Ba3In2O6 (space group I4/mmm); G0W0 from r2SCAN, with spin-orbit coupling where it matters, averaged at 300 K, over all directions; ⟨m_e*⟩ (G₀W₀): 0.356 m0